Crystal; Symmetry; Case; Theory; Total magnetic moment per atom [μ_B/atom]
Na2Mg3Pb2 intermetallic; C2/m; -; r²SCAN; 0.00
Cr6AlGe (chromium aluminum germanide); Pm-3; -; r²SCAN; 0.00
CoMnV4O12 (cobalt manganese vanadium oxide); P1; -; r²SCAN+U; 0.44
BaNiZnCl6; P312; -; TASK; 0.22
BiSc4Te3 (bismuth scandium telluride); Cmmm; -; r²SCAN+rVV10; 0.00
Fe2CoRh intermetallic; P4/mmm; -; r²SCAN; 2.29
Mg3Mn2HgSe6 (magnesium manganese mercury selenide); P3m1; using the Mg3Mn2HgS6 cell parameters; r²SCAN+rVV10; 0.83
Sc2ZrCo3 intermetallic; P-3m1; -; r²SCAN; 0.23
MoCr3Ga2C2 (molybdenum chromium gallium carbide); P3m1; -; r²SCAN; 0.21
BaMn2Ge2 (barium manganese germanide); I4/mmm; -; r²SCAN; 0.00
NbBe2; P63/mmc; -; r²SCAN+rVV10; 0.00
TlCr2Se4; P2/m; -; r²SCAN+rVV10; 0.75
CaVO2 (calcium vanadium oxide); Fd-3m; -; r²SCAN; 0.00
Sn2VMo2S10; P-3m1; -; TM; 0.07
BaV4O9 (barium vanadium oxide); P2/c; -; r²SCAN+U; 0.00
MnPt2Sn4 intermetallic; R-3m; (10-11) surface, thickness t = 11.1 Å; GGA-PBEsol; 0.53
Ta3RhGe2C; Fd-3m; -; GGA-PBEsol; 0.00
V3OI7; P3m1; -; r²SCAN+U+rVV10; 0.55
NiPd3Cu4 intermetallic; P4/mmm; -; r²SCAN; 0.08
Sr2Ti3O8; Cmmm; -; r²SCANh; 0.00
Na2LiNp3Se6 (sodium lithium neptunium selenide); C2/m; -; r²SCAN+rVV10; 1.00
Zr3TiCo3 intermetallic; C2/m; -; r²SCAN; 0.00
CsRbIrF6; P312; -; r²SCAN; 0.11
Co4Pt4Ni intermetallic; I4/mmm; -; HSE12s; 1.24
Sn4As2Se; R-3m; -; r²SCAN+rVV10; 0.00
SrCa5W2O12 (strontium calcium tungsten oxide); R3; -; HSE; 0.00
RuFe2ZnC; P4/mmm; +2.4% uniaxial strain along [001]; r²SCAN; 0.91
Zr3N4; Pnma; -; r²SCAN; 0.00
Ba2TiO4 (barium orthotitanate); P6222; -; r²SCAN; 0.00
MnTi4Te8 (manganese titanium telluride); C2/m; -; r²SCAN+rVV10; 0.22
Fe3Pt13 intermetallic; Amm2; -; r²SCAN; 0.95
CaGaTeO6; P-31c; -; r²SCAN; 0.11